DFT results

Q: What does r²SCAN+rVV10 give for RbAgMgSe₂ (space group No. 67)?
A: The energy above hull is 19 meV/atom, the cohesive energy is 3.32 eV/atom and the density is 4.47 g/cm³.

Task: estimate the r²SCAN+rVV10 result for Nb₃Al₂C(110)/tetragonal YSi₂(001).
Answer: work of separation 3.07 J/m², shortest distance across 2.36 Å and contact potential -0.61 eV

Task: estimate the r²SCAN+rVV10 result for C₆H₄Cl₂CoN₂ (space group No. 62).
Answer: effective density of valence states at 300 K 8.4e+20 per cm³, distance to the next valence band of its spin 0.00 eV and distance to the valence top of the other spin 0.28 eV

Q: What does r2SCAN give for ordered ZnS₀.₅Te₀.₅ (space group No. 160) ([0001]–[11̄00] shear strain: +5.4%)?
A: The energy relative to the unstrained cell is 5.580 meV/atom and the shear stress is 1.400 GPa.

Task: estimate the r2SCAN result for ScTiRuRh (space group P4mm).
Answer: states at the Fermi level 0.25 per eV per atom

Task: estimate the r2SCAN result for Ba₂AgSn₃ (space group No. 69).
Answer: field gradient Vzz (Ag) 10.4 ×10²¹ V/m² and field gradient's asymmetry (Ag) 0.03

Q: What does r2SCAN give for IrGa₂Sn (space group No. 63)?
A: The unscreened plasma energy of free electrons is 4.36 eV, the least unscreened plasma energy over polarisations is 3.83 eV, the lowest plasmon is 16.54 eV, the sunlight absorbed by an opaque piece is 42 %, the daylight through a 10 nm film is 18 % and the width of hyperbolic range is 0.00 eV.

Task: estimate the Meep, on r²SCAN+rVV10 result for V₃Co (space group No. 223).
Answer: wire-grid extinction ratio at 365 nm 33.5 dB and wire-grid transmittance at 365 nm 67 %

Q: What does r2SCAN give for MgWTe₃O₁₂ (space group No. 3)?
A: The gap slope with pressure is -46.3 meV/GPa, the calculated gap slope with log volume is 3.12 eV, the calculated least direct gap slope with log volume is 2.72 eV and the hydrostatic bulk modulus is 67.5 GPa.

Q: What does r²SCAN with spin–orbit coupling give for holes in SrZnO₂ (space group No. 152)?
A: The highest power factor over relaxation time (300 K) is 14 ×10¹⁰ W/(m K² s), the highest power factor over relaxation time (600 K) is 22 ×10¹⁰ W/(m K² s) and the highest power factor over relaxation time (900 K) is 23 ×10¹⁰ W/(m K² s).

Task: estimate the r2SCAN result for LaZnB₅O₁₀ (space group No. 14).
Answer: density 4.36 g/cm³, energy above competing phases 0 meV/atom and cohesive energy 6.54 eV/atom

Task: estimate the r²SCAN+rVV10 result for RbPbBr3 (space group Cmcm).
Answer: volume 35.4 Å³/atom

Q: What does r2SCAN give for a statistically disordered mixed crystal of SrRh₁.₅Ag₀.₅Ge₂ (space group No. 139)?
A: The formation energy is -0.67 eV/atom.

Q: What does the study of a defect (r²SCAN, against HSE06's band edges) give for Y on Ti's site in Zn2Ti3O8 (space group P63mc)?
A: The defect's formation energy in mid-gap, under the growth that favours it is 1.69 eV.

Q: What does LDA give for Ti₄CdC₂As (space group No. 187) (in the unit cell of Hf₄CdC₂As)?
A: The density of states within about 0.2 eV of the Fermi level is 0.851 states/eV per atom.

Task: estimate the PET-OMAD-S (machine-learned potential) result for NbRu₅ (space group No. 189).
Answer: bulk modulus 285 GPa

Q: What does r2SCAN give for La₂IrZnC (space group No. 123)?
A: The absorption of a small sphere in water (400 to 700 nm) is 25 μm²/μm³ and the absorption of a small sphere in water (700 to 1350 nm) is 6.3 μm²/μm³.

Task: estimate the r2SCAN result for Sr₃GaO₂ (space group No. 59).
Answer: volume 21.4 Å³/atom

Task: estimate the v2-sregTM result for Hf₂CAs (space group No. 194).
Answer: density of states within about 0.2 eV of the Fermi level 0.462 states/eV per atom

Task: estimate the r2SCAN result for Pd₂RhTe₄ (space group No. 12).
Answer: states at the Fermi level 0.49 per eV per atom

Task: estimate the r2SCAN result for Ca₅Al₂ (space group No. 166).
Answer: absorption of a small sphere in water (400 to 700 nm) 31 μm²/μm³ and absorption of a small sphere in water (700 to 1350 nm) 5.9 μm²/μm³

Task: estimate the MACE-MPA-0 (machine-learned potential) result for Ti₅SnGa₂O₂ (space group No. 38).
Answer: volume 14.7 Å³/atom

Task: estimate the r2SCAN result for Ti₄Pt₂Zn₅ (space group No. 10).
Answer: mean field temperature 366 K, Curie Weiss temperature 299 K and magnon bandwidth 484 meV

Task: estimate the HSE06 result for carbon replacing oxygen in BaAl₂(P₂O₇)₂ (space group No. 2) (atomic position 2i: 0.23, 0.64, 0.98).
Answer: transition level above valence band (+2/+1) 1.65 eV, transition level below conduction band (+2/+1) 5.83 eV, transition level above valence band (+1/0) 3.56 eV, transition level below conduction band (+1/0) 3.91 eV, transition level above valence band (0/-1) 4.07 eV and transition level below conduction band (0/-1) 3.41 eV